Simulation summary

rhombohedral As2Te2Se (R-3m), n-type carriers
functional: HSE06+SOC
peak relaxation-time-normalized power factor at 300 K with S at least 100 μV K⁻¹ in absolute value: 5.6 ×10¹⁰ W/(m K² s)

tetragonal La2Pt2Sb (P4/mbm)
functional: r²SCAN
DOS at the Fermi level: 0.59 per eV per atom